Computed values

Zn2Mn3Cr4SbS8 [P31m, #157] was studied in r2SCAN, where its misfit strain for the best symmetry-preserving match to GaN(0001) equals 0.9 %, its minimum matching area on GaN(0001) within 2% lattice mismatch equals 35 Å², its misfit strain for the best simple symmetry-preserving match to GaN(0001) equals 0.9 % and its epitaxial strain on GaN(0001) (best simple match) equals 0.9 %.